DFT results

monoclinic BiAsTeS2 (P21/c, monoclinic)
functional: r²SCAN
total spin moment: 0.00 μB per formula unit

MnNi5 (Cmmm)
functional: HISS
magnetic moment: 8.91 μB per formula unit

trigonal WTi2S6 (tungsten titanium sulfide) (P-31m, trigonal)
functional: OFR2
remark: another spin order may be lower
magnetic moment: 1.79 μB per formula unit

rhombohedral Zn5Se4S (R3m, rhombohedral)
functional: r²SCAN
total magnetic moment: 0.00 μB per formula unit

monoclinic Nb2CoIr3 intermetallic (C2/m, monoclinic)
functional: HSE06
remark: another spin order may be lower
total spin moment: 1.21 μB/formula unit

orthorhombic Mn3Co6Sn2As (manganese cobalt tin arsenide) (Cmmm, orthorhombic)
functional: r²SCAN
magnetic moment per formula unit: 16.10 μB

Hg2SnSiAs4 (I-4)
functional: r²SCAN+rVV10
net magnetic moment per f.u.: 0.00 Bohr magnetons

monoclinic FeCoO4 (iron cobalt oxide) (P2/m, monoclinic)
functional: optB88-vdW
remark: another spin order may be lower
total magnetic moment per formula unit: 2.95 μB

cubic TaW3 intermetallic (Pm-3n, cubic)
functional: r²SCAN
total magnetic moment: 0.00 μB/formula unit

CsNd2CuSe4 (P2/m)
functional: HSE06
remark: 4f moments left out
magnetic moment per formula unit: 0.00 μB

tetragonal BaMn2Ge2 (barium manganese germanide) (I4/mmm, tetragonal)
functional: PBEsol
remark: other calculations of this phase find no net moment
total magnetic moment: 4.25 μB/formula unit

monoclinic Rb2Lu2Ti3O10 (rubidium lutetium titanium oxide) (Pc, monoclinic)
functional: r²SCAN
total spin moment: 0.00 μB per formula unit

PdHfO4 (P21)
functional: r²SCAN
total spin moment: 0.00 μB/formula unit

Ga3W2Se7 (P-6)
functional: vdW-DF-cx
net magnetic moment: 0.00 μB/formula unit

rhombohedral Zn8GaAl15O32 (zinc gallium aluminum oxide) (R-3m, rhombohedral)
functional: r²SCANh
magnetic moment per formula unit: 0.00 μB

orthorhombic La2V2Ge3 (lanthanum vanadium germanide) (Immm, orthorhombic)
functional: r²SCAN
net magnetic moment per f.u.: 0.00 Bohr magnetons

rhombohedral Li7TcO6 (lithium technetium oxide) (R3, rhombohedral)
functional: r²SCAN
total spin moment per formula unit: 2.00 μB

orthorhombic Hf2Ni3Ge4 (hafnium nickel germanide) (Cmce, orthorhombic)
functional: r²SCAN
magnetic moment per formula unit: 0.00 μB

Co8Ni3 (C2/m)
functional: r²SCAN
magnetic moment: 16.76 μB per formula unit

tetragonal AgMn2TlTe4 (silver manganese thallium telluride) (I-42m, tetragonal)
functional: r²SCAN
net magnetic moment: 0.00 μB per formula unit

Co3GeAl2 (P4/mmm)
functional: PBEsol+SOC
remark: another spin order may be lower
total spin moment: 1.30 μB per formula unit

Au2VO3 (C2/c)
functional: PBE+U
total magnetic moment: 0.34 μB per formula unit

monoclinic MnV2O5 (manganese vanadium oxide) (C2/c, monoclinic)
functional: PBE+U
magnetic moment: 7.00 μB/formula unit

orthorhombic GdNi4Ge (gadolinium nickel germanide) (Cmmm, orthorhombic)
functional: HSE06
remark: another spin order may be lower
total magnetic moment: 6.26 μB/formula unit

L21 MnRu2Sb
functional: SCAN
remark: other calculations of this phase find no net moment
total magnetic moment: 4.06 μB per formula unit

cubic NbCoNiAl intermetallic (F-43m, cubic)
functional: r²SCAN
remark: other calculations of this phase find no net moment
total magnetic moment: 1.64 μB per formula unit

orthorhombic Bi2Te3 (bismuth telluride) (Immm, orthorhombic)
functional: r²SCAN+rVV10
magnetic moment: 0.00 μB per formula unit

monoclinic Li4Al3Cr3Sb2O16 (Cm, monoclinic)
functional: r²SCAN+U
magnetic moment per formula unit: 0.00 μB

tetragonal CdGe7P2 (I-4m2, tetragonal)
functional: r²SCAN+rVV10
magnetic moment: 0.00 μB/formula unit

triclinic Sc12Ir3Br16 (scandium iridium bromide) (P-1, triclinic)
functional: r²SCAN+rVV10
magnetic moment: 1.00 μB per formula unit

trigonal Cd5Se4S (P3m1, trigonal)
functional: r²SCAN+rVV10
total magnetic moment per formula unit: 0.00 μB

tetragonal YCoC (yttrium cobalt carbide) (P4/mmm, tetragonal)
functional: r²SCAN
net magnetic moment: 0.00 μB/formula unit